DFT results

CaLaIr [P3m1] | HSE | computed band gap: 0.00 eV
Y$_{3}$O$_{4}$Br [Cmcm], $\mathrm{O_{i}}$ defect | r²SCAN with HSE06 band edges (remark: further charges may be stable) | (0/2−) thermodynamic transition level above the valence band edge: 2.84 eV | (0/2−) thermodynamic transition level below the conduction band edge: 2.94 eV
K$_{2}$BeSe$_{2}$ [Ibam] | r²SCAN+rVV10 shifted to the HSE06 gap | static refractive index n(0): 2.01 | high-frequency dielectric constant ε$_{∞}$: 4.05 | refractive index at 589 nm: 2.09 | long-wavelength refractive-index anisotropy: 0.068 | birefringence (λ = 589 nm): 0.076 | Abbe value: 19
SrAlSiH [P3m1] | r²SCAN | K$_{0}$: 56 GPa
Zr$_{2}$Ni$_{6}$Rh [C2/m] | r²SCAN | plasma energy ħω_p: 3.33 eV | Fermi-surface rms average of v$_{F}$: 2.51 ×10⁵ m/s | electrical resistivity times electron MFP: 12.3 ×10⁻¹⁶ Ω m² | ħω_p,min: 3.09 eV | maximum plasma energy ħω_p: 3.64 eV | resistivity scaling figure of merit ρλ for the best axis: 10.1 ×10⁻¹⁶ Ω m²
CoNi2Zn [I4/mmm], Ir substituting for Co, 1 in 8 | GGA-PBEsol | ΔE$_{sub}$: 0.09 eV
Nb$_{4}$FeP [P4/mcc] | r²SCAN | worst-axis ρ$_{0λ}$: 22.9 ×10⁻¹⁶ Ω m² | transport spin polarization P$_{t}$: 8 %
KCeAuSe$_{3}$ [Cmcm] | r²SCAN+rVV10 | energy above hull (E$_{hull}$): 3 meV/atom | E$_{coh}$: 4.24 eV/atom | ρ$_{calc}$: 6.29 g/cm³ | formation energy with SOC: -1.382 eV/atom